Computed values

Ca2Pd3AgGe4 in P-4m2, No. 115 by r²SCAN => permittivity at 633 nm (ε1) -12, permittivity at 633 nm (ε2) 9.5
Ta3Al3B in Fd-3m, No. 227 by r²SCAN => permittivity at 633 nm (ε1) 5.7, permittivity at 633 nm (ε2) 24